Computed values

Within HSE06, MnSc2O4 in Fd-3m is found to have a sizes of the largest moments within atomic spheres (Mn) of 4.14 μB.